As2CaMgSr (Cmc21, no. 36), conduction electrons by HSE06 + spin-orbit coupling -> maximum power factor divided by relaxation time at 600 K with a Seebeck coefficient magnitude of at least 100 μV/K 10 ×10¹⁰ W/(m K² s), maximum power factor divided by relaxation time at 900 K with a Seebeck coefficient magnitude of at least 100 μV/K 22 ×10¹⁰ W/(m K² s)
C2H2N2S2 (Pbca), at 1.5 GPa by evGW0@r2SCAN -> calculated Eg^dir 5.127 eV
Cu3N2O14Pb2Se2 (Cmc21, no. 36) by r2SCAN+U+rVV10 -> average QTAIM atomic volume of Pb 21.5 Å³, average QTAIM atomic volume of Cu 13.3 Å³, average QTAIM atomic volume of N 5.9 Å³, average QTAIM atomic volume of Se 14.4 Å³, average QTAIM atomic volume of O 14.3 Å³
IrMgPtSc (P4mm, no. 99) by r2SCAN -> plasma frequency 3.42 eV, root mean square (RMS) electron velocity on the Fermi surface 6.02 ×10⁵ m/s, ρ0λ product 27.4 ×10⁻¹⁶ Ω m², lowest Drude plasma frequency 3.12 eV, ωp,max 3.94 eV, ρ0λ along the best axis 19.9 ×10⁻¹⁶ Ω m²
CaPb2PtO6 (Cmmm) by r2SCAN -> R(450 nm) 18 %, R(550 nm) 20 %, R(633 nm) 24 %, R(650 nm) 24 %
Br3FrV (P63/mmc, no. 194) by r2SCAN+U+rVV10 -> distance to the convex hull 0.0 meV atom⁻¹, calculated density 5.36 g/cm^3, ΔEf with SOC -1.592 eV per atom
BiCaCl6Fr (P312, no. 149) by r2SCAN+rVV10 -> ab-plane effective electron mass 1.5 mₑ, electron mass parallel to the c-axis 1.4 mₑ
ordered MgTe0.25Se0.5S0.25 (P-4m2, no. 115), F_{Te} by HSE06 -> charge-state transition level (0/+1) referenced to the VBM 1.90 eV, donor ionization energy (0/+1) 0.97 eV, acceptor ionization energy (−1/0) 2.31 eV, charge-state transition level (−1/0) under the CBM 0.55 eV
UPt2Ge2 (P4/nmm) by r2SCAN -> largest on-site spin moment (sphere-integrated) 2.57 Bohr magnetons
CaCeFeN3 (P21/m, no. 11) by r2SCAN -> distance to the convex hull 97 meV atom⁻¹, atomisation energy per atom 5.16 eV per atom, calculated density 4.98 g/cm^3
Ag2InSbSe4 (I-4m2), -1% biaxial strain in the (001) plane by r2SCAN -> strain perpendicular to the (001) plane 0.934 %
WB (001)/La2SiO5 (010) by r2SCAN+rVV10 with HSE06 band edges (remark: this method failed a lab check: a barrier's change between two metals on one substrate) -> n-type SBH 2.80 eV, p-type SBH 3.44 eV